Simulation summary

crystal; space group; case; method; result
CdZnSe2; Pmn21; temperature: 300 K; r²SCAN+rVV10; "lattice thermal conductivity 4.6 W/(m K); isotopically pure lattice thermal conductivity 4.7 W/(m K); lattice thermal conductivity in 100 nm grains 2.7 W/(m K); lattice thermal diffusivity 2.9 mm²/s; isochoric heat capacity 1.57 MJ/(m³ K); heat capacity weighted anharmonic linewidth percent of frequency 2.0"
PbCu3V2O8Cl2; Ibam; at 300 K; r²SCAN; "lattice thermal conductivity 1.5 W/(m K); isotopically pure lattice thermal conductivity 1.5 W/(m K); lattice thermal conductivity in 100 nm grains 1.4 W/(m K); lattice thermal diffusivity 0.66 mm²/s; isochoric heat capacity 2.27 MJ/(m³ K); heat capacity weighted anharmonic linewidth percent of frequency 3.4"
Na3AgO2; Ibam; at 300 K; r²SCAN; "lattice thermal conductivity (a) 4.7 W/(m K); lattice thermal conductivity (b) 3.6 W/(m K); lattice thermal conductivity (c) 4.8 W/(m K)"
K2Zr(IO3)6; R-3; at 300 K; r²SCAN; "lattice thermal conductivity 1.3 W/(m K); isotopically pure lattice thermal conductivity 1.3 W/(m K); lattice thermal conductivity in 100 nm grains 1.1 W/(m K); lattice thermal diffusivity 0.62 mm²/s; isochoric heat capacity 2.02 MJ/(m³ K); heat capacity weighted anharmonic linewidth percent of frequency 3.2"
YbClF; P4/nmm; temperature: 600 K; r²SCAN; "lattice thermal conductivity (a) 1.7 W/(m K); lattice thermal conductivity (b) 1.7 W/(m K); lattice thermal conductivity (c) 0.79 W/(m K)"
CuTiO3; P-1; temperature: 300 K; r²SCAN; "lattice thermal conductivity 9.2 W/(m K); isotopically pure lattice thermal conductivity 9.2 W/(m K); lattice thermal conductivity in 100 nm grains 5.7 W/(m K); lattice thermal diffusivity 3.1 mm²/s; isochoric heat capacity 3.00 MJ/(m³ K); heat capacity weighted anharmonic linewidth percent of frequency 2.6"
RbVCl3; P63/mmc; temperature: 300 K; r²SCAN+U+rVV10; "lattice thermal conductivity 1.3 W/(m K); isotopically pure lattice thermal conductivity 1.3 W/(m K); lattice thermal conductivity in 100 nm grains 1.2 W/(m K); lattice thermal diffusivity 0.82 mm²/s; isochoric heat capacity 1.55 MJ/(m³ K); heat capacity weighted anharmonic linewidth percent of frequency 7.9"
Sr2CaAlO4F; Fmmm; temperature: 300 K; r²SCAN; "lattice thermal conductivity 2.4 W/(m K); isotopically pure lattice thermal conductivity 2.4 W/(m K); lattice thermal conductivity in 100 nm grains 2.1 W/(m K); lattice thermal diffusivity 0.94 mm²/s; isochoric heat capacity 2.50 MJ/(m³ K); heat capacity weighted anharmonic linewidth percent of frequency 4.0"